Formula  Space group  Method  Result
TiWTa<sub>4</sub>  P4/mmm  DFT (PBEsol)  unit-cell volume (Z = 1) 102.2 Å³
TbCrTeO6  P-31c  r2SCAN+U  unit-cell volume 222.5 Å³; number of atoms in the cell 18